Y11Pd4Al9 [Cmmm] by r²SCAN → electronic DOS at the Fermi energy 0.46 per eV per atom
SrRh2B2N [I4/mmm] by PBEsol → lowest Γ-point phonon frequency excluding acoustic modes (imaginary reported as negative) 127.4 cm⁻¹, phonon-limited basal-plane resistivity at room temperature 10.28 micro-ohm cm, phonon resistivity ρ_ph parallel to c at room temperature 52.17 micro-ohm cm, electron-phonon coupling parameter 0.326, conduction-electron mean free path at room temperature 12.73 nm
SrBi2Se4 [Cmcm] by r²SCAN+rVV10 → K/μ 2.40, longitudinal sound velocity v_L 3.55 km/s, shear sound velocity 1.84 km/s, mean sound speed 2.06 km/s, θ_Debye 199 K, minimum lattice thermal conductivity κ_min 0.42 W/m-K
strontium metatantalate (SrTa2O6) [P-31m], holes by HSE06 + SOC → highest power factor normalised by the relaxation time at room temperature 23 ×10¹⁰ W/(m K² s), highest power factor normalised by the relaxation time at 600 K 33 ×10¹⁰ W/(m K² s), highest power factor normalised by the relaxation time at 900 K 35 ×10¹⁰ W/(m K² s)
Sr2Al2O5 [Ima2], Sr self-interstitial, in the growth that favours it most by r²SCAN with HSE06 band edges → defect formation energy at the valence band maximum (q = +2) -1.74 eV
Sr2PdSn6 [P-3m1] by r²SCAN → wavelength at the reflectance minimum 670 nm, reflectance at the dip minimum 60 %
CsTl2InBr4 [P2/m] by DD-r²SCANH → calculated band gap E_g 3.75 eV
Y3Ru3Ge2Si [P-62m] by r²SCAN → B_0 135 GPa
Sr2CaGe2 [P4/mbm] by r²SCAN → Ge–Ge nearest-neighbor distance 2.56 Å, d_NN(Ca–Ge) 3.25 Å, d_NN(Sr–Ge) 3.33 Å
Ta2GeC [P63/mmc] by r²SCAN → Drude plasma energy ħΩ_p 4.78 eV, √⟨v_F²⟩ 6.55 ×10⁵ m/s, ρ_0λ product 15.2 ×10⁻¹⁶ Ω m², plasma frequency along the direction where it is lowest 4.53 eV, largest principal plasma frequency 5.24 eV, resistivity scaling figure of merit ρλ for the best axis 12.9 ×10⁻¹⁶ Ω m²
SmMg2H7 [P41212] by r²SCAN shifted to the HSE06 gap (remark: 4f levels left out) → threshold energy for direct absorption of 1 per micrometer 3.60 eV, calculated absorption onset relative to the band gap 0.33 eV, threshold energy for direct absorption of 10 per micrometer 3.74 eV, optical absorption coefficient for vertical transitions at a wavelength of 589 nm 0.00 per μm, ideal solar cell efficiency for a 0.5 μm thick absorber with direct absorption only 0.8 %
Gd3Os4Ge13 [Pm-3n] by r²SCAN → volume 18.6 Å^3/atom
Ta9Nb2 [C2/m] by r²SCAN → volume 18.1 Å^3/atom
TaV3C4 [Pm-3m] by HSE06 → B_0 340 GPa
Pt2Cu5Be5 [P4/nmm] by r²SCAN, from the optical spectrum → free-carrier plasma frequency ω_p 7.49 eV
La2GeI2 [P-3m1], sheet, 1 layer by rVV10 → m_e* 0.25 m_e
C9H7AgN2 [P21], vacancy on the H sublattice, site 2a at 0.45 0.34 0.78, in equilibrium with the phases into which the crystal would decompose by r²SCAN+rVV10 with HSE06 band edges → defect formation energy at the valence band maximum (q = 0) 2.29 eV, defect formation energy at the valence band maximum (q = -1) 5.16 eV
C11H16N2O3 [P-1] by r²SCAN+rVV10 → volume 8.4 Å^3/atom
LaPtSi2 [Cmcm] by r²SCAN → volume 19.7 Å^3/atom
AlTiO3 [P1] by r²SCAN+U → hole effective mass at 3° from the b axis 2.2 m_e, m_h* (33° from c*) 12 m_e
ScSeS [P21] by r²SCAN → ΔH_f -1.68 eV/atom
cadmium telluride (CdTe), defect pair of a substitutional P impurity at the Te site and an interstitial H atom by HSE06 (remark: the host may rearrange around P_Te(+1)) → pair binding energy for Fermi level at the valence band maximum (energy cost of separating the pair) 1.05 eV
Ga2SeS2 [Imm2], at 300 K by r²SCAN → size of cubic forces relative to harmonic forces in per cent for classical thermal motion 18, percentage of the inverse lifetime of heat-carrying phonons due to four-phonon collisions 17, percentage contribution of tunneling to thermal conductivity 1
Fe6AlGe [P4/mmm] by r²SCAN → volume 11.4 Å^3/atom
rhombohedral Ca3SiO5 [R3m] by r²SCAN → root-mean-square displacement of Ca along one axis at 298 K 0.081 Å, root-mean-square displacement of Si along one axis at 298 K 0.066 Å, root-mean-square displacement of O along one axis at 298 K 0.093 Å
Y2Ag3Sn [Fmmm] by r²SCAN → reflectance at 450 nm 39 %, reflectance at 550 nm 48 %, reflectance at 633 nm 55 %, reflectance at 650 nm 56 %
Rb3NiO2 [P41212] by r²SCAN → E_above_hull 0.0 meV atom⁻¹, atomization energy per atom 3.21 eV/atom, ρ 4.02 g/cm3
Sn2BiAs [R-3m] by r²SCAN+rVV10 → width of the energy range where the principal components of Re ε differ in sign 0.00 eV, ⟨ε_2^inter⟩ (800–2500 nm) 56
YPt9Al2 [P4/mmm] by r²SCAN → shear modulus 80.8 GPa, tensile modulus 216 GPa, Poisson's ratio ν 0.34, ρ 16.9 g/cm3, incompressibility K 222 GPa, universal anisotropy index (5G_V/G_R + K_V/K_R − 6) 0.31
Pd3Au7 [P-6] by r²SCAN → shear modulus 36 GPa, tensile modulus 101 GPa
Y6Ir5Cu [Immm] by r²SCAN → CIE L* 75, CIELAB a* 7, CIELAB b* 16, C* value in CIELAB color space 17
CsCuSbSe3 [P21/m] by r²SCAN+rVV10 → principal component of the electric field gradient at the cesium site -8.11 ×10²¹ V/m², EFG asymmetry parameter η at the Cs site 0.94, Cs quadrupolar coupling magnitude 0.673 MHz, frequency of the uppermost Cs NQR line 0.130 MHz, principal component of the electric field gradient at the copper site 4.25 ×10²¹ V/m², EFG asymmetry parameter η at the Cu site 0.80